r2SCAN run on Ir3PdSc4 (space group No. 123) finished: principal EFG component Vzz at the Sc site = 1.05 ×10²¹ V/m², asymmetry parameter of the electric field gradient at Sc = 0.04, abs(CQ) for Sc = 5.57 MHz, max. NQR freq. (Sc) = 1.19 MHz, principal EFG component Vzz at the Pd site = 1.70 ×10²¹ V/m², asymmetry parameter of the electric field gradient at Pd = 0.00
r2SCAN run on CaP2Pt5 (space group No. 71) finished: principal EFG component Vzz at the Ca site = 2.13 ×10²¹ V/m², asymmetry parameter of the electric field gradient at Ca = 0.20, abs(CQ) for Ca = 2.10 MHz, max. NQR freq. (Ca) = 0.449 MHz, principal EFG component Vzz at the P site = 5.58 ×10²¹ V/m², asymmetry parameter of the electric field gradient at P = 0.04
r²SCAN+rVV10 run on AgRb3S2 (space group No. 167) finished: principal EFG component Vzz at the Rb site = 3.19 ×10²¹ V/m², asymmetry parameter of the electric field gradient at Rb = 0.90, abs(CQ) for Rb = 10.3 MHz, max. NQR freq. (Rb) = 5.80 MHz, principal EFG component Vzz at the Ag site = -26.1 ×10²¹ V/m², asymmetry parameter of the electric field gradient at Ag = 0.00
r2SCAN run on Y2Ni4RuGe3 (space group P-4m2) finished: principal EFG component Vzz at the Y site = -1.93 ×10²¹ V/m², asymmetry parameter of the electric field gradient at Y = 0.39, principal EFG component Vzz at the Ru site = -4.35 ×10²¹ V/m², asymmetry parameter of the electric field gradient at Ru = 0.00, abs(CQ) for Ru = 48.4 MHz, max. NQR freq. (Ru) = 14.5 MHz
r²SCAN+rVV10 run on AgBr8CsGa2 (space group No. 147) finished: principal EFG component Vzz at the Cs site = 0.82 ×10²¹ V/m², asymmetry parameter of the electric field gradient at Cs = 0.00, abs(CQ) for Cs = 0.068 MHz, max. NQR freq. (Cs) = 0.015 MHz, principal EFG component Vzz at the Ag site = -0.78 ×10²¹ V/m², asymmetry parameter of the electric field gradient at Ag = 0.00
r²SCAN+U+rVV10 run on RbBiCrCl6 (space group C2) finished: principal EFG component Vzz at the Rb site = -1.33 ×10²¹ V/m², asymmetry parameter of the electric field gradient at Rb = 0.24, abs(CQ) for Rb = 4.31 MHz, max. NQR freq. (Rb) = 2.17 MHz, principal EFG component Vzz at the Bi site = 10.9 ×10²¹ V/m², asymmetry parameter of the electric field gradient at Bi = 0.38
r²SCAN+rVV10 run on AgNb2S4 (space group No. 156) finished: principal EFG component Vzz at the Ag site = -11.2 ×10²¹ V/m², asymmetry parameter of the electric field gradient at Ag = 0.00
r2SCAN run on InO12Ru2Sr6 (space group No. 12) finished: principal EFG component Vzz at the In site = -10.7 ×10²¹ V/m², asymmetry parameter of the electric field gradient at In = 0.06, abs(CQ) for In = 200 MHz, max. NQR freq. (In) = 33.3 MHz, principal EFG component Vzz at the Ru site = 4.74 ×10²¹ V/m², asymmetry parameter of the electric field gradient at Ru = 0.54
r²SCAN+rVV10 run on BrGeI2Rb (space group No. 8) finished: principal EFG component Vzz at the Rb site = -0.55 ×10²¹ V/m², asymmetry parameter of the electric field gradient at Rb = 0.51, abs(CQ) for Rb = 1.79 MHz, max. NQR freq. (Rb) = 0.931 MHz, principal EFG component Vzz at the Ge site = -2.06 ×10²¹ V/m², asymmetry parameter of the electric field gradient at Ge = 0.06
r2SCAN run on AgBa2In2 (space group No. 12) finished: principal EFG component Vzz at the Ag site = 6.78 ×10²¹ V/m², asymmetry parameter of the electric field gradient at Ag = 0.47
r2SCAN run on Sc2Ru2Ga (space group Immm) finished: principal EFG component Vzz at the Sc site = -3.59 ×10²¹ V/m², asymmetry parameter of the electric field gradient at Sc = 0.18, abs(CQ) for Sc = 19.1 MHz, max. NQR freq. (Sc) = 4.07 MHz, principal EFG component Vzz at the Ru site = -9.12 ×10²¹ V/m², asymmetry parameter of the electric field gradient at Ru = 0.31
r²SCAN+U run on O12P3SnV2 (space group No. 5) finished: principal EFG component Vzz at the Sn site = -20.9 ×10²¹ V/m², asymmetry parameter of the electric field gradient at Sn = 0.05
r²SCAN+rVV10 run on Cs2LiCeAt6 (space group Fm-3m) finished: principal EFG component Vzz at the Cs site = 0.00 ×10²¹ V/m², principal EFG component Vzz at the Li site = 0.00 ×10²¹ V/m², principal EFG component Vzz at the Ce site = 0.00 ×10²¹ V/m², principal EFG component Vzz at the At site = 24.2 ×10²¹ V/m², asymmetry parameter of the electric field gradient at At = 0.00
r2SCAN run on AlNi8Y3 (space group No. 160) finished: principal EFG component Vzz at the Al site = -0.43 ×10²¹ V/m², asymmetry parameter of the electric field gradient at Al = 0.00, abs(CQ) for Al = 1.53 MHz, max. NQR freq. (Al) = 0.460 MHz
r2SCAN run on Sc2FeGa8 (space group P4/mmm) finished: principal EFG component Vzz at the Sc site = -0.33 ×10²¹ V/m², asymmetry parameter of the electric field gradient at Sc = 0.00, abs(CQ) for Sc = 1.74 MHz, max. NQR freq. (Sc) = 0.373 MHz, principal EFG component Vzz at the Fe site = 2.09 ×10²¹ V/m², asymmetry parameter of the electric field gradient at Fe = 0.00
r²SCAN+rVV10 run on C15H11ClN2O3 (space group No. 2) finished: principal EFG component Vzz at the Cl site = 34.9 ×10²¹ V/m², asymmetry parameter of the electric field gradient at Cl = 0.10, abs(CQ) for Cl = 68.9 MHz, max. NQR freq. (Cl) = 34.5 MHz